GGA-PBEsol run on AlB3P2As2 [Cmm2, no. 35] finished: cell volume V = 235.1 Å³, number of formula units Z = 2
r²SCAN run on GaPd6Mg12 [R-3, no. 148] finished: volume of the conventional unit cell (hexagonal axes, 57 atoms) = 1021 Å³, volume per atom = 17.91 Å³
GGA-PBEsol run on Pd5ReSi [P4/mmm, no. 123] finished: volume of the conventional unit cell = 103.0 Å³, number of formula units Z = 1
r²SCAN run on BaCa3Mg4 [P4/mmm] finished: cell volume V = 271.4 Å³, number of formula units Z = 1
GGA-PBEsol run on In3GaP3As [R3m] finished: volume of the conventional unit cell (hexagonal axes) = 593.3 Å³, number of formula units Z = 3
HISS+SOC run on BiNa2CsF6 [R3, no. 146] finished: unit-cell volume (hexagonal axes) = 526.8 Å³, number of atoms in the cell = 30, volume per atom = 17.56 Å³
r2SCAN+rVV10 run on Ba7O6 [R-3, no. 148] finished: unit-cell volume (hexagonal axes, 39 atoms) = 892.7 Å³
revTPSS run on HfSc3N4 [Cmmm, no. 65] finished: conventional cell volume = 183.0 Å³, number of atoms in the cell = 16